DFT results

formula	system	theory	remark	vertical (Franck–Condon) -1 → 0 transition level above the VBM [eV]	vertical charge transition level below the CBM, charge -1 to 0 [eV]
O₀.₆La₀.₄ glass	lanthanum-site strontium, avg. over sites	HSE06 hybrid DFT	this method missed its lab check; a learned potential made the glass; only 1 of 6 sites gave a value	-0.15	4.82